First-principles data

- GaHg2RbTe4 (#23): rSCAN (remark: doubtful: it includes the strain energy of another functional's geometry) heat of formation -0.53 eV atom⁻¹